Simulation summary

crystal	symmetry	system	theory	result
LiMoFeAl	F-43m, no. 216	-	r2SCAN meta-GGA	energy above hull (E_hull) 148 meV/atom; cohesive energy 3.91 eV/atom; electronic density of states at the Fermi level N(EF) 0.04 per eV per atom; bare electronic specific heat coefficient γ 0.44 mJ/(mol K²); ρ 6.29 g cm⁻³
AcBr3	P63/m	-	r2SCAN+rVV10	isochoric molar heat capacity at 50 K 52.4 J/(mol K); isochoric molar heat capacity at 100 K 82.8 J/(mol K); isochoric molar heat capacity at 200 K 95.2 J/(mol K); isochoric molar heat capacity at 298 K 97.6 J/(mol K); isochoric molar heat capacity at 600 K 99.2 J/(mol K); isochoric molar heat capacity at 1000 K 99.6 J/(mol K)
YMgInS4	Imma, no. 74	-	r2SCAN meta-GGA	vibrational entropy S_vib at T = 50 K 20.3 J/(mol K); vibrational entropy S_vib at T = 100 K 65.1 J/(mol K); vibrational entropy S_vib at T = 200 K 149.1 J/(mol K); vibrational entropy S_vib at T = 298 K 210.0 J/(mol K); vibrational entropy S_vib at T = 600 K 326.2 J/(mol K); vibrational entropy S_vib at T = 1000 K 414.4 J/(mol K)
TaNb6Mo	Cmmm, no. 65	-	r2SCAN meta-GGA	energy above hull (E_hull) 25 meV/atom; cohesive energy 6.55 eV/atom; electronic density of states at the Fermi level N(EF) 1.17 per eV per atom; bare electronic specific heat coefficient γ 22.00 mJ/(mol K²); ρ 9.80 g cm⁻³; formation energy E_f calculated with spin–orbit coupling (SOC) -0.027 eV/atom
Y3Co3Zn	Cmcm	-	r2SCAN meta-GGA	energy above hull (E_hull) 37 meV/atom; cohesive energy 4.17 eV/atom; electronic density of states at the Fermi level N(EF) 0.56 per eV per atom; bare electronic specific heat coefficient γ 9.17 mJ/(mol K²); ρ 6.31 g cm⁻³
Pd2Pt3Cu4	C2/m	-	r2SCAN meta-GGA	energy above hull (E_hull) 28 meV/atom; cohesive energy 4.66 eV/atom; electronic density of states at the Fermi level N(EF) 0.71 per eV per atom; bare electronic specific heat coefficient γ 15.12 mJ/(mol K²); ρ 14.24 g cm⁻³; formation energy E_f calculated with spin–orbit coupling (SOC) -0.120 eV/atom
SrFeRuAs2	I-4m2, no. 119	-	r2SCAN meta-GGA	energy above hull (E_hull) 59 meV/atom; cohesive energy 4.35 eV/atom; electronic density of states at the Fermi level N(EF) 0.20 per eV per atom; bare electronic specific heat coefficient γ 2.35 mJ/(mol K²); ρ 6.63 g cm⁻³
Sc6AsSe3	P2_1/m, no. 11	-	r2SCAN meta-GGA	energy above hull (E_hull) 88 meV/atom; cohesive energy 4.82 eV/atom; electronic density of states at the Fermi level N(EF) 0.52 per eV per atom; bare electronic specific heat coefficient γ 12.2 mJ/(mol K²); ρ 4.48 g cm⁻³
Mg6RhPd5	Cmmm	-	r2SCAN meta-GGA	energy above hull (E_hull) 0.0 meV/atom; cohesive energy 3.72 eV/atom; electronic density of states at the Fermi level N(EF) 0.31 per eV per atom; bare electronic specific heat coefficient γ 8.8 mJ/(mol K²); ρ 7.00 g cm⁻³
BiPtAlO6	P-31c, no. 163	-	r2SCAN meta-GGA	vibrational entropy S_vib at T = 50 K 8.1 J/(mol K); vibrational entropy S_vib at T = 100 K 34.2 J/(mol K); vibrational entropy S_vib at T = 200 K 95.4 J/(mol K); vibrational entropy S_vib at T = 298 K 153.0 J/(mol K); vibrational entropy S_vib at T = 600 K 284.4 J/(mol K); vibrational entropy S_vib at T = 1000 K 392.4 J/(mol K)
Ni2CuIn3	P-3m1	-	PBEsol+DMFT	coefficient of the T-linear term in the electronic heat capacity 5.262 mJ/(mol K²)
NaBa3Ti5Ta3O21	Cmc2_1, no. 36	element: Ti	r2SCAN, harmonic, at constant volume	CV(298 K) from r2SCAN harmonic phonons 637 J/(mol K)
RhPd3Si4	Pm, no. 6	-	r2SCAN meta-GGA	energy above hull (E_hull) 0.0 meV/atom; cohesive energy 5.17 eV/atom; electronic density of states at the Fermi level N(EF) 0.22 per eV per atom; bare electronic specific heat coefficient γ 4.08 mJ/(mol K²); ρ 7.66 g cm⁻³
Er2Ti3Si4	P4_12_12, no. 92	-	r2SCAN meta-GGA	energy above hull (E_hull) 0.0 meV/atom; electronic density of states at the Fermi level N(EF) 0.62 per eV per atom; bare electronic specific heat coefficient γ 13.05 mJ/(mol K²); ρ 6.21 g cm⁻³; total moment (4f moments not included) 1.23 μB per formula unit
CrNi3As2	Ibam, no. 72	-	PBEsol+DMFT	coefficient of the T-linear term in the electronic heat capacity 37.230 mJ/(mol K²)
KAgV2Te2O12	Cc, no. 9	-	r2SCAN+U, harmonic, at constant volume	r2SCAN+U harmonic constant-volume heat capacity at 298 K 335 J/(mol K)